With hybrid DFT (HSE06), we obtain for Sr2TaNbO7 (Cm) (-4.5% biaxial strain in the (001) plane) a calculated energy band gap of 5.86 eV. With hybrid DFT (HSE06), we obtain for NaPu(SO4)2 (I-4) a calculated energy band gap of 3.55 eV. With hybrid DFT (HSE06), we obtain for BaBi<sub>2</sub>ZrO<sub>6</sub> (R-3) (pressure: 1.5 GPa) a calculated energy band gap of 3.82 eV. Calculations on Sr<sub>2</sub>ZnRhO<sub>6</sub> (I4/m) with hybrid DFT (HSE06) yield a calculated energy band gap of 1.27 eV.